When PrLu3O6 (P21/m) is calculated with PBE, the volumetric mass density is 9.17 g/cc and the energy relative to competing phases is 44 meV atom⁻¹.

When lithium hexafluoroiridate(IV) (Li2IrF6) (P-31m) is calculated with r2SCAN, the volumetric mass density is 5.69 g/cc, the energy relative to competing phases is 8 meV atom⁻¹ and the E_coh per atom is 4.12 eV per atom.

We ran r2SCAN on Th2Re3Al (P63/mmc) and found that its volumetric mass density is 14.68 g/cc, its energy relative to competing phases is -35 meV atom⁻¹, its E_coh per atom is 6.58 eV per atom and its density of states at the Fermi level is 0.73 per eV per atom.

When aluminum metaphosphate (AlP3O9) (I-42d) is calculated with r2SCAN+rVV10, the volumetric mass density is 2.11 g/cc, the energy relative to competing phases is 41 meV atom⁻¹ and the E_coh per atom is 5.63 eV per atom. Experimentally, AlP3O9 (phase not stated) has a density of 2.779 g/cm³.

When KLaTi2O6 (P4/mmm) is calculated with r2SCAN, the volumetric mass density is 5.15 g/cc, the energy relative to competing phases is -20 meV atom⁻¹ and the E_coh per atom is 6.47 eV per atom.

When ScNb4C5 (I4/m) is calculated with r2SCAN, the volumetric mass density is 6.96 g/cc, the energy relative to competing phases is 1 meV atom⁻¹, the E_coh per atom is 7.50 eV per atom and the density of states at the Fermi level is 0.27 per eV per atom.

We ran r2SCAN on SrIrPtSnSi (P4/nmm) and found that its volumetric mass density is 10.44 g/cc, its E_coh per atom is 5.41 eV per atom and its density of states at the Fermi level is 0.313 per eV per atom.

We ran r2SCAN on BaHgSn (P63/mmc) and found that its volumetric mass density is 7.38 g/cc, its energy relative to competing phases is -28 meV atom⁻¹, its E_coh per atom is 2.62 eV per atom and its density of states at the Fermi level is 0.07 per eV per atom.

When Rh3In (P63/mmc) is calculated with r2SCAN, the volumetric mass density is 11.64 g/cc, the energy relative to competing phases is 57 meV atom⁻¹, the E_coh per atom is 4.88 eV per atom and the density of states at the Fermi level is 0.62 per eV per atom.

When PtFeNi6 (Cmmm) is calculated with PBEsol, the volumetric mass density is 11.22 g/cc, the average nearest-neighbor distance is 2.460 Å, the cell parameter a is 7.099 Å, the b-axis length is 14.21 Å, the length of lattice vector c is 3.540 Å and the average nearest-neighbor distance at the 12-coordinate Pt site is 2.541 Å.

When cesium lithium tungstate (CsLiWO4) (P63) is calculated with r2SCAN, the volumetric mass density is 4.55 g/cc, the energy relative to competing phases is -20 meV atom⁻¹ and the E_coh per atom is 5.50 eV per atom.

We ran PBE on K2AgAsSe4 (Fddd) and found that its volumetric mass density is 3.78 g/cc, its energy relative to competing phases is 20 meV atom⁻¹ and its E_coh per atom is 2.79 eV per atom.

We ran r2SCAN on KBiO2 (C2/c) and found that its volumetric mass density is 6.09 g/cc, its energy relative to competing phases is -51 meV atom⁻¹ and its E_coh per atom is 3.68 eV per atom.

We ran r2SCAN+rVV10 on BaSn2Ge4 (Cmcm) and found that its volumetric mass density is 6.24 g/cc, its energy relative to competing phases is 75 meV atom⁻¹, its E_coh per atom is 3.86 eV per atom and its density of states at the Fermi level is 0.29 per eV per atom.

When K2Zr11NbTe8 (Cmmm) is calculated with r2SCAN, the volumetric mass density is 5.77 g/cc, the E_coh per atom is 4.90 eV per atom and the density of states at the Fermi level is 0.45 per eV per atom.

When C15 YCo2 is calculated with r2SCAN, the volumetric mass density is 7.44 g/cc, the E_coh per atom is 4.61 eV per atom and the density of states at the Fermi level is 1.054 per eV per atom.

We ran r2SCAN on EuCdSi (P63/mmc) and found that its volumetric mass density is 6.60 g/cc, its E_coh per atom is 3.10 eV per atom and its density of states at the Fermi level is 0.31 per eV per atom.

We ran PBE on vanadium monoxide (VO) (Pmmn) and found that its volumetric mass density is 5.83 g/cc, its energy relative to competing phases is 323 meV atom⁻¹ and its E_coh per atom is 5.92 eV per atom. Measurements on VO (Fm-3m) find a density of 5.758 g/cm³ and a cohesive energy of 1195 kJ/mol, or 6.193 eV per atom (heats of formation).

We ran r2SCAN on SmSbTe (I4/mmm) and found that its volumetric mass density is 7.50 g/cc, its energy relative to competing phases is 28 meV atom⁻¹ and its density of states at the Fermi level is 0.13 per eV per atom.

We ran r2SCAN on Na7InS3 (I4/mmm) and found that its volumetric mass density is 2.37 g/cc, its energy relative to competing phases is 37 meV atom⁻¹, its E_coh per atom is 2.76 eV per atom and its density of states at the Fermi level is 0.08 per eV per atom.

When MgNiTc2O6 (R32) is calculated with r2SCAN+U, the volumetric mass density is 5.91 g/cc and the energy relative to competing phases is 23 meV atom⁻¹.

When PbNbS2 (P-3m1) is calculated with r2SCAN, the volumetric mass density is 6.78 g/cc, the energy relative to competing phases is 91 meV atom⁻¹, the E_coh per atom is 4.75 eV per atom and the density of states at the Fermi level is 0.39 per eV per atom.

When Ni3Se4O10Cl2 (C2/m) is calculated with r2SCAN+U, the volumetric mass density is 4.32 g/cc and the energy relative to competing phases is -5 meV atom⁻¹.

When Ba2BiO3I (R-3) is calculated with r2SCAN+rVV10, the volumetric mass density is 5.78 g/cc, the energy relative to competing phases is 40 meV atom⁻¹ and the E_coh per atom is 4.68 eV per atom.